DFT results

With DFT-r2SCAN, we obtain for HfTa(PO₄)₃ (R3c) a largest ω_LO among the polar modes of 1273 cm-1.